| Crystal | Space group | Functional | Result |
|---|---|---|---|
| Pa₃Ce₃LiS₈ | R3̄m | r²SCAN | DOS at E_F with SOC 0.36 per eV per atom |
| Pd₈Mg₂Sb | Immm | r²SCAN | DOS at E_F with SOC 0.33 per eV per atom |
| SrCaBi | P4/nmm | r²SCAN+rVV10 | DOS at E_F with SOC 0.13 per eV per atom |
| Tl₆LaCa₅ | Cmmm | r²SCAN | DOS at E_F with SOC 0.50 per eV per atom |
| Zn₃Au₂NiSc₃ | P6̄2m | r²SCAN | DOS at E_F with SOC 0.71 per eV per atom |
| CoHfB₄ | Pbam | r²SCAN | DOS at E_F with SOC 0.30 per eV per atom; SOC-corrected cohesive energy 6.51 eV/atom |
| IrCo | I4₁/amd | r²SCAN | DOS at E_F with SOC 0.99 per eV per atom; SOC-corrected cohesive energy 5.46 eV/atom |
| Sc₃CBi | Cmmm | r²SCAN | DOS at E_F with SOC 0.50 per eV per atom |
| Sn₄Pd₅Mg₄ | R3m | r²SCAN | DOS at E_F with SOC 0.40 per eV per atom |
| Au₃Mg | Cmcm | r²SCAN | DOS at E_F with SOC 0.25 per eV per atom |
| Ni₂CoTa | Pmmn | r²SCAN | DOS at E_F with SOC 0.40 per eV per atom; SOC-corrected cohesive energy 5.59 eV/atom |
| Al₃IrCa₂ | P6₃/mmc | r²SCAN | DOS at E_F with SOC 0.44 per eV per atom; SOC-corrected cohesive energy 4.20 eV/atom |
| HfTaGe | I4/mmm | r²SCAN | DOS at E_F with SOC 0.40 per eV per atom |
| La11Pt4Ga9 | Cmmm | r²SCAN | DOS at E_F with SOC 0.53 per eV per atom |
| AlIr₅Sc₂B₂ | P4/mbm | r²SCAN | DOS at E_F with SOC 0.09 per eV per atom; SOC-corrected cohesive energy 6.58 eV/atom |
| HfInSr₂O₆ | P2₁/c | r²SCAN | DOS at E_F with SOC 0.64 per eV per atom |